Simulation summary

r²SCAN+rVV10 predicts that a neutral Te-site vacancy in Tl₉SmTe₆ (#87) (site 8h at 0.17 0.65 0, Te-rich) has a change in net magnetisation with 4f moments omitted of 0.0 μB.